We ran PBEsol+DMFT on Co₆N (space group P3̄1m, No. 162) and found that its Sommerfeld coefficient γ is 104.58 mJ/(mol K²).
We ran PBEsol+DMFT on Mo₂Cr₃Fe (space group R3̄m, No. 166) and found that its Sommerfeld coefficient γ is 27.402 mJ/(mol K²).
When CsLiLaRuO₆ (space group F4̄3m, No. 216) is calculated with PBEsol+DMFT, the Sommerfeld coefficient γ is 23.28 mJ/(mol K²).
We ran PBEsol+DMFT on V₁₂SnAs₃ (space group Fm3̄, No. 202) and found that its Sommerfeld coefficient γ is 31.94 mJ/(mol K²).
When ScMnH₅ (space group C2/c, No. 15) is calculated with PBEsol+DMFT, the Sommerfeld coefficient γ is 8.043 mJ/(mol K²).
We ran PBEsol+DMFT on Ca₂Ni₄B₄ON (space group Cmmm, No. 65) and found that its Sommerfeld coefficient γ is 11.81 mJ/(mol K²).
We ran PBEsol+DMFT on YTi₂N₃ (space group P3̄m1, No. 164) (using the YHf₂N₃ cell parameters) and found that its Sommerfeld coefficient γ is 7.638 mJ/(mol K²).
We ran PBEsol+DMFT on the TiAl₂ (001) surface (space group Pmmn, No. 59) (film thickness 8.4 Å) and found that its Sommerfeld coefficient γ is 8.118 mJ/(mol K²).
When manganese aluminum (MnAl) (space group P4/mmm, No. 123) (under an applied pressure of 15 GPa) is calculated with PBEsol+DMFT, the Sommerfeld coefficient γ is 32.18 mJ/(mol K²).
When V₄ZnC₂As (space group P6̄m2, No. 187) (uniaxial strain ε = +1.5% along [112̄0]) is calculated with PBEsol+DMFT, the Sommerfeld coefficient γ is 11.288 mJ/(mol K²).
We ran PBEsol+DMFT on the Mo₂Co₃Si₄ (010) surface (space group Imm2, No. 44) (film thickness 11.6 Å) and found that its Sommerfeld coefficient γ is 9.000 mJ/(mol K²).
We ran PBEsol+DMFT on BaFe₂Se₄ (space group I4/m, No. 87) (remark: not the ground state) and found that its Sommerfeld coefficient γ is 24.941 mJ/(mol K²).
We ran PBEsol+DMFT on WMn2Al (space group P4/mmm) and found that its Sommerfeld coefficient γ is 13.860 mJ/(mol K²).
We ran PBEsol+DMFT on Mn₆CAs₂ (space group P3̄1m, No. 162) (under an applied pressure of 10 GPa) and found that its Sommerfeld coefficient γ is 55.143 mJ/(mol K²).
We ran PBEsol+DMFT on W₂MoVTe₈ (space group P3m1, No. 156) (-1.5% (0001) biaxial strain) and found that its Sommerfeld coefficient γ is 19.61 mJ/(mol K²).
When TiNbAl (space group P63/mmc) is calculated with PBEsol+DMFT, the Sommerfeld coefficient γ is 3.096 mJ/(mol K²).
We ran PBEsol+DMFT on cobalt monogermanide (CoGe) (space group P6/mmm, No. 191) and found that its Sommerfeld coefficient γ is 2.110 mJ/(mol K²).
When the LaRu₂Ge₂ (100) surface (space group I4/mmm, No. 139) (film thickness 6.4 Å) is calculated with PBEsol+DMFT, the Sommerfeld coefficient γ is 9.440 mJ/(mol K²).
We ran PBEsol+DMFT on V8CrFe3 (space group C2/m) (on the lattice of V8CrW3) and found that its Sommerfeld coefficient γ is 56.81 mJ/(mol K²).
When the nickel diantimonide (001) surface (NiSb2) (space group Pa3̄, No. 205) (film thickness 6.2 Å) is calculated with PBEsol+DMFT, the Sommerfeld coefficient γ is 2.673 mJ/(mol K²).
When LiCo₂Si (space group Fm3̄m, No. 225) is calculated with PBEsol+DMFT, the Sommerfeld coefficient γ is 4.768 mJ/(mol K²).
When Gd₃NiAg₂ (space group P4/mmm, No. 123) is calculated with PBEsol+DMFT, the Sommerfeld coefficient γ is 11.754 mJ/(mol K²).
We ran PBEsol+DMFT on Ti₅Mo₃ (space group P4/mmm, No. 123) (uniaxial strain ε = -1.5% along [001]) and found that its Sommerfeld coefficient γ is 35.536 mJ/(mol K²).
We ran PBEsol+DMFT on MgSc₂Fe (space group P4/mmm, No. 123) and found that its Sommerfeld coefficient γ is 5.048 mJ/(mol K²).
When MgZr3Ru2 (space group P4/mmm) is calculated with PBEsol+DMFT, the Sommerfeld coefficient γ is 3.966 mJ/(mol K²).
When Y5NiSe4 (space group I4/m) is calculated with PBEsol+DMFT, the Sommerfeld coefficient γ is 16.95 mJ/(mol K²).
When TiGe (space group Cmmm, No. 65) (using the TiSi cell parameters) is calculated with PBEsol+DMFT, the Sommerfeld coefficient γ is 2.418 mJ/(mol K²).
When Cu₂WSe₅ (space group C2/m, No. 12) is calculated with PBEsol+DMFT, the Sommerfeld coefficient γ is 7.224 mJ/(mol K²).
When the Rh₂Ni₃ (001) surface (space group Immm, No. 71) (film thickness 6.4 Å) is calculated with PBEsol+DMFT, the Sommerfeld coefficient γ is 60.45 mJ/(mol K²).
When TiSiSb (space group P4/nmm) is calculated with PBEsol+DMFT, the Sommerfeld coefficient γ is 3.603 mJ/(mol K²).
We ran PBEsol+DMFT on RuPt₂AuAl₂ (space group P4̄m2, No. 115) and found that its Sommerfeld coefficient γ is 11.232 mJ/(mol K²).
When HfV₂SSe₅ (space group P3m1, No. 156) (using the HfZr₂SSe₅ cell parameters) is calculated with PBEsol+DMFT, the Sommerfeld coefficient γ is 118.08 mJ/(mol K²).